{"compound": "GdFeO3-type YVO3", "system": "bromine incorporated on the oxygen sublattice (Br(O)) (4-fold site), on 1 of 24 sublattice sites", "method": "HSE", "remark": "doubtful: it includes the strain energy of another functional's geometry", "substitution energy [eV]": 6.49}
{"compound": "NaCl-type ScS", "system": "bismuth incorporated on the scandium sublattice (Bi(Sc)), on 1 of 27 sublattice sites", "method": "SG4", "remark": "doubtful: it includes the strain energy of another functional's geometry", "substitution energy [eV]": 5.42}
{"compound": "orthorhombic K4Cu2SbBi", "space_group": "Amm2", "system": "zinc incorporated on the copper sublattice (Zn(Cu)), on 1 of 8 sublattice sites", "method": "MACE-MPA-0 (machine-learned potential)", "substitution energy [eV]": -0.10}
{"compound": "monoclinic In5GaSb6", "space_group": "Cm", "system": "bismuth incorporated on the antimony sublattice (Bi(Sb)) (site 4 of 6), on 1 of 18 sublattice sites", "method": "SCAN", "remark": "doubtful: it includes the strain energy of another functional's geometry", "substitution energy [eV]": 0.25}
{"compound": "orthorhombic Bi2WO6", "space_group": "Aea2", "system": "titanium incorporated on the tungsten sublattice (Ti(W)), on 1 of 4 sublattice sites", "method": "PET-OMAD-S (machine-learned potential)", "substitution energy [eV]": 1.02}
{"compound": "trigonal ScPdP", "space_group": "P31m", "system": "platinum incorporated on the palladium sublattice (Pt(Pd)), on 1 of 9 sublattice sites", "method": "GGA-PBEsol", "substitution energy [eV]": -0.01}
{"compound": "trigonal Ti6O", "space_group": "P-31c", "system": "carbon incorporated on the oxygen sublattice (C(O)), on 1 of 6 sublattice sites", "method": "HSE", "substitution energy [eV]": 3.76}
{"compound": "monoclinic Bi2Sn3As6", "space_group": "Cm", "system": "aluminum incorporated on the tin sublattice (Al(Sn)) (site 1 of 3), on 1 of 9 sublattice sites", "method": "r²SCAN", "remark": "doubtful: it includes the strain energy of another functional's geometry", "substitution energy [eV]": -0.25}
{"compound": "tetragonal Ta3NbMo4", "space_group": "P4/mmm", "system": "zirconium incorporated on the tantalum sublattice (Zr(Ta)) (site 3 of 3), on 1 of 12 sublattice sites", "method": "PET-MAD-S 1.6 (machine-learned potential)", "substitution energy [eV]": 0.60}
{"compound": "monoclinic Ag2Cr2SiS6", "space_group": "C2/m", "system": "iodine incorporated on the sulfur sublattice (I(S)) (3-fold site), on 1 of 18 sublattice sites", "method": "PET-OMat-S (machine-learned potential)", "remark": "not the ground state", "substitution energy [eV]": 0.46}
{"compound": "rhombohedral Ga2NP", "space_group": "R3m", "system": "indium incorporated on the gallium sublattice (In(Ga)) (next to 4 N), on 1 of 16 sublattice sites", "method": "SevenNet-l3i5 (machine-learned potential)", "substitution energy [eV]": 0.37}
{"compound": "tetragonal Y2BiO2", "space_group": "I4/mmm", "system": "rhenium incorporated on the yttrium sublattice (Re(Y)), on 1 of 10 sublattice sites", "method": "GGA-PBEsol", "substitution energy [eV]": 8.47}
{"compound": "Mg2ZrPt3", "space_group": "P4/mmm", "system": "Sc substituting for Zr, 1 in 4", "method": "mBEEF", "substitution energy [eV]": -0.40}
{"compound": "tetragonal CdZn2Se3", "space_group": "I-4m2", "system": "aluminum incorporated on the cadmium sublattice (Al(Cd)), on 1 of 5 sublattice sites", "method": "r2SCAN+D3(BJ)-ATM", "substitution energy [eV]": 0.88}
{"compound": "tetragonal Ga4NAs2Sb", "space_group": "I-4", "system": "phosphorus incorporated on the nitrogen sublattice (P(N)), on 1 of 4 sublattice sites", "method": "r²SCAN", "substitution energy [eV]": -0.59}
{"compound": "trigonal Ga2AlSb3", "space_group": "P31m", "system": "bismuth incorporated on the antimony sublattice (Bi(Sb)) (next to 4 Ga), on 1 of 18 sublattice sites", "method": "r²SCAN", "substitution energy [eV]": 0.48}
{"compound": "Ti6IrPd", "space_group": "Pm-3", "system": "Ag substituting for Ir, 1 in 4", "method": "HSE", "substitution energy [eV]": 2.25}
{"compound": "WZn6", "space_group": "Fm-3m", "system": "Ag substituting for Zn, 1 in 24", "method": "PET-MAD-S 1.6 (machine-learned potential)", "substitution energy [eV]": 0.89}
{"compound": "α-cristobalite GeO2", "space_group": "P41212", "system": "P substituting for O, 1 in 16", "method": "HSE", "substitution energy [eV]": 4.36}
{"compound": "La5Y3S8", "space_group": "R-3m", "system": "Ba substituting for La (site 1 of 3), 1 in 10", "method": "r²SCAN", "substitution energy [eV]": 0.73}
{"compound": "Cr3Si-type Nb3Pt", "system": "chromium incorporated on the niobium sublattice (Cr(Nb)), on 1 of 24 sublattice sites", "method": "MS-PBEl", "remark": "doubtful: it includes the strain energy of another functional's geometry", "substitution energy [eV]": 0.66}
{"compound": "wurtzite-derived Zn2PN3", "system": "arsenic incorporated on the phosphorus sublattice (As(P)), on 1 of 6 sublattice sites", "method": "GGA-PBEsol", "substitution energy [eV]": 2.77}
{"compound": "ZnAl2O4 spinel", "space_group": "Fd-3m", "system": "Sc substituting for Al, 1 in 16", "method": "SevenNet-0 (machine-learned potential)", "substitution energy [eV]": -0.61}
{"compound": "Ge2MnSe4", "space_group": "R-3m", "system": "Ti substituting for Mn, 1 in 4", "method": "rVV10", "substitution energy [eV]": -1.84}